Simulation summary

We ran DFT (r2SCAN) on CeEuPt2Ge4 [Amm2] and found that its Eu 4f orbital occupancy per atom is 6.8, its mean energy of the filled europium 4f states measured from the Fermi level is -0.37 eV, its Pt 5d orbital occupancy per atom is 8.9, its mean energy of the filled platinum 5d states measured from the Fermi level is -4.17 eV, its Ge 4s orbital occupancy per atom is 1.4 and its mean energy of the filled germanium 4s states measured from the Fermi level is -8.96 eV.
When DyAlO3 perovskite is calculated with DFT (r2SCAN), the Dy 5d orbital occupancy per atom is 1.2, the mean energy of the filled dysprosium 5d states measured from the valence band edge is -2.63 eV, the Al 3p orbital occupancy per atom is 0.7, the mean energy of the filled aluminum 3p states measured from the valence band edge is -3.71 eV, the O 2p orbital occupancy per atom is 5.1 and the mean energy of the filled oxygen 2p states measured from the valence band edge is -2.07 eV.
We ran DFT (r2SCAN) on ScNbFe2 [P4/mmm] and found that its Sc 3d orbital occupancy per atom is 1.9, its mean energy of the filled scandium 3d states measured from the Fermi level is -1.73 eV, its Nb 4d orbital occupancy per atom is 4.4, its mean energy of the filled niobium 4d states measured from the Fermi level is -2.64 eV, its Fe 3d orbital occupancy per atom is 6.9 and its mean energy of the filled iron 3d states measured from the Fermi level is -1.65 eV.
We ran DFT (r2SCAN) on BaRh2BiSb [P21/m] and found that its Ba 5p orbital occupancy per atom is 6.0, its mean energy of the filled barium 5p states measured from the Fermi level is -13.44 eV, its Rh 4d orbital occupancy per atom is 8.6, its mean energy of the filled rhodium 4d states measured from the Fermi level is -2.15 eV, its Bi 6s orbital occupancy per atom is 1.8 and its mean energy of the filled bismuth 6s states measured from the Fermi level is -11.17 eV.
We ran DFT (r2SCAN) on CoRuGaAl [F-43m] and found that its Ga 4p orbital occupancy per atom is 2.2, its mean energy of the filled gallium 4p states measured from the Fermi level is -4.20 eV, its Al 3p orbital occupancy per atom is 2.1 and its mean energy of the filled aluminum 3p states measured from the Fermi level is -4.18 eV.
When YSc2Zn2 [Cmcm] is calculated with DFT (r2SCAN), the Y 4d orbital occupancy per atom is 2.6, the mean energy of the filled yttrium 4d states measured from the Fermi level is -1.59 eV, the Sc 3d orbital occupancy per atom is 2.0, the mean energy of the filled scandium 3d states measured from the Fermi level is -1.15 eV, the Zn 3d orbital occupancy per atom is 9.9 and the mean energy of the filled zinc 3d states measured from the Fermi level is -7.21 eV.
When Y(SeO3)F [P21/m] is calculated with DFT (r2SCAN), the F 2p orbital occupancy per atom is 5.6 and the mean energy of the filled fluorine 2p states measured from the valence band edge is -3.50 eV.
When YScAu2Ga2 [P-3m1] is calculated with DFT (r2SCAN), the Ga 4s orbital occupancy per atom is 1.3, the mean energy of the filled gallium 4s states measured from the Fermi level is -6.91 eV, the Ga 4p orbital occupancy per atom is 2.7 and the mean energy of the filled gallium 4p states measured from the Fermi level is -2.86 eV.